{"formula": "MnInSi", "sg": "P2_1", "xc": "r2SCAN", "conventional cell volume (18 atoms) [Å³]": 318.6, "volume per atom [Å³]": 17.70}
{"formula": "CdInGaSe2Te2", "sg": "C2", "xc": "r2SCAN", "conventional cell volume (14 atoms) [Å³]": 440.6}